First-principles data

HSE gives technetium tetrabromide (No. 13) a calculated direct band gap of 2.26 eV.